Task: estimate the BEEF-vdW result for Fe3Rh5 (P4/mmm) (remark: other calculations of this phase find no net moment).
Answer: total magnetic moment 7.38 μB per formula unit

Task: estimate the PBEsol+SOC result for Al4Co3Sc (Im-3m, no. 229) (remark: another spin order may be lower).
Answer: total spin moment 0.65 μB/formula unit